Rb2GdTbS4 (P-3m1) by r²SCAN+rVV10 -> total magnetic moment without the Tb 4f contribution 0.00 μB per formula unit